Computed values

[r2SCAN meta-GGA] YInAl2 in P4/mmm: conventional cell volume = 83.26 Å³, number of formula units Z = 1
[SCAN+rVV10] Hg1 V1 in P2_1/m, no. 11: cell volume (4 atoms) = 69.14 Å³
[r2SCAN meta-GGA] potassium aluminum sulfate (KAl(SO4)2) in C2/m, no. 12: conventional cell volume (24 atoms) = 313.0 Å³
[GGA-PBEsol] CsMoO3 in Pm-3m: unit cell volume (5 atoms) = 65.39 Å³
[SevenNet-0 (machine-learned potential)] Fe1 O3 Sc1 in Amm2, no. 38 (remark: not the ground state): cell volume V = 133.3 Å³, number of formula units Z = 2
[GGA-PBEsol] Hf1 Si2 Ta3 V6 in P3m1, no. 156: cell volume = 174.5 Å³, number of formula units Z = 1
[GGA-PBEsol] As2 In5 P2 Sb1 in R3m, no. 160: unit cell volume (hexagonal axes, 30 atoms) = 847.8 Å³
[AM05] Cu4 Ni1 in I4/m, no. 87: volume of the unit cell = 110.7 Å³, number of formula units Z = 2
[GGA-PBE] La2 N1 P1 in P4/mmm, no. 123: volume of the conventional unit cell (4 atoms) = 94.14 Å³
[MACE-MPA-0 (machine-learned potential)] Pb3SrTa2S9 in P-3m1: unit-cell volume (15 atoms) = 421.3 Å³
[r2SCAN meta-GGA] LuCuP2 in P4/nmm: unit cell volume = 127.9 Å³, number of formula units Z = 2, volume per atom = 15.99 Å³
[HSE06 hybrid DFT] Ce1 Cu2 Si2 in I4/mmm, no. 139: unit-cell volume = 161.4 Å³, number of atoms in the cell = 10